{"compound": "Ag3As11", "space_group": "Cm", "system": "+2% biaxial strain in the (001) plane, other dimensions held", "method": "MACE-MPA-0 (machine-learned potential)", "remark": "doubtful: a label or description may not fit the structure that was computed", "mean in-plane stress, positive in tension [GPa]": 1.526}